DFT results

Calculations on RhSiAs in P21/c with r²SCAN yield a conventional cell volume (Z = 4) of 193.0 Å³ and a volume per atom of 16.08 Å³.
With OFR2, we obtain for NbW$_2$C$_2$ in R$\bar{3}$m a conventional cell volume (hexagonal axes) of 178.6 Å³ and a number of atoms in the cell of 15.
With r²SCAN, we obtain for ordered Fe$_2$As$_{0.5}$P$_{0.5}$ in Imma (remark: not the ground state; doubtful) a conventional cell volume of 312.8 Å³ and a number of atoms in the cell of 24.
Calculations on elpasolite cesium sodium iron chloride with r²SCAN yield a conventional cell volume (Z = 4) of 1113 Å³.
Calculations on LiRuZn2 in Fm-3m with MACE-MPA-0 (machine-learned potential) yield a conventional cell volume (Z = 4) of 220.9 Å³ and a volume per atom of 13.81 Å³.
With GFN1-xTB (tight binding), we obtain for B$_4$SbAsP$_2$ in Pm a conventional cell volume (Z = 2) of 212.9 Å³.
Calculations on EuAs₂O₄I in P4/mmm with HSE yield a conventional cell volume (Z = 1) of 124.9 Å³.
With r²SCAN, we obtain for wurtzite lithium bromide a conventional cell volume (4 atoms) of 101.3 Å³.
Calculations on L12 Mg$_3$In in Pm$\bar{3}$m with AM05 yield a conventional cell volume (Z = 1) of 89.36 Å³.
With GGA-PBEsol, we obtain for In$_2$PbBr$_6$ in R3 a conventional cell volume (hexagonal axes) of 884.1 Å³, a number of formula units Z of 3 and a volume per atom of 32.75 Å³.
With PET-OMAD-S (machine-learned potential), we obtain for MgHgCu$_8$P$_4$ in C2/m a conventional cell volume of 397.0 Å³ and a number of formula units Z of 2.
Calculations on La3RhSe2 in I4/mmm with r²SCAN yield a conventional cell volume (Z = 2) of 339.3 Å³.
With SevenNet-l3i5 (machine-learned potential), we obtain for BaPbScTiO$_6$ in F$\bar{4}$3m a conventional cell volume (40 atoms) of 544.2 Å³ and a volume per atom of 13.61 Å³.
Calculations on CrAu2Pd in P4/mmm with MACE-MPA-0 (machine-learned potential) yield a conventional cell volume (4 atoms) of 66.85 Å³ and a volume per atom of 16.71 Å³.
Calculations on MgZrAuAg in F$\bar{4}$3m with HSE yield a conventional cell volume of 300.9 Å³ and a number of atoms in the cell of 16.
With r²SCAN, we obtain for Cs₂MgSiTe₄ in I4̄2m a conventional cell volume (Z = 2) of 619.4 Å³.
Calculations on BaSm2NiO5 in Immm with r²SCAN yield a conventional cell volume of 258.1 Å³, a number of atoms in the cell of 18 and a volume per atom of 14.34 Å³.
With r²SCAN, we obtain for CuZnO$_2$ in P3m1 a conventional cell volume (4 atoms) of 46.41 Å³ and a volume per atom of 11.60 Å³.
Calculations on Mg$_3$GeZn$_2$O$_6$ in P1 with MACE-MPA-0 (machine-learned potential) yield a conventional cell volume (Z = 1) of 152.0 Å³ and a volume per atom of 12.67 Å³.
Calculations on Hf2RuPdP2 in Ama2 with r²SCAN yield a conventional cell volume of 843.9 Å³, a number of formula units Z of 8 and a volume per atom of 17.58 Å³.
With MEAM (force field), we obtain for MnFe4Ni in Amm2 a conventional cell volume of 141.4 Å³ and a number of formula units Z of 2.
Calculations on Sn$_2$SiGe$_2$ in Cm with HSE yield a conventional cell volume of 534.2 Å³ and a number of formula units Z of 4.
With SevenNet-0 (machine-learned potential), we obtain for Ti3Pt5 in P2/m (remark: doubtful: it relaxed to a cell whose proportions differ from the given one's by over 8%) a conventional cell volume (8 atoms) of 125.3 Å³.
With HSEsol, we obtain for MgY$_2$HfO$_6$ in R$\bar{3}$ a conventional cell volume (hexagonal axes, Z = 3) of 368.9 Å³ and a volume per atom of 12.30 Å³.
With GGA-PBEsol, we obtain for Y2PdPb in P21/m a conventional cell volume of 199.2 Å³ and a number of formula units Z of 2.
Calculations on InY$_2$AlN$_4$ in I$\bar{4}$ with HSE yield a conventional cell volume of 243.1 Å³ and a number of formula units Z of 2.
With BEEF-vdW, we obtain for Bi$_3$SbSe$_2$Te$_4$ in Pm a conventional cell volume (10 atoms) of 348.5 Å³ and a volume per atom of 34.85 Å³.
With r2SCAN+rVV10, we obtain for AlRh(BO$_3$)$_2$ in R$\bar{3}$ a conventional cell volume (hexagonal axes) of 252.0 Å³ and a number of atoms in the cell of 30.
With r²SCAN, we obtain for Hf2Ti3MoN6 in Cm a conventional cell volume of 248.6 Å³, a number of atoms in the cell of 24 and a volume per atom of 10.36 Å³.
With r²SCAN, we obtain for BaV$_2$WO$_6$ in Amm2 a conventional cell volume of 262.0 Å³ and a number of formula units Z of 2.
Calculations on MgCo3O4 in P3m1 with GGA-PBEsol (remark: not the ground state) yield a conventional cell volume (8 atoms) of 89.99 Å³ and a volume per atom of 11.25 Å³.
With MACE-MPA-0 (machine-learned potential), we obtain for Cu$_3$Pt in Pm$\bar{3}$m a conventional cell volume (Z = 1) of 51.92 Å³.